| Crystal | Space group | Functional | ΔE<sub>f</sub> [eV/atom] |
|---|---|---|---|
| LaNi8Si3 | C2/c | DFT (r2SCAN) | -0.53 |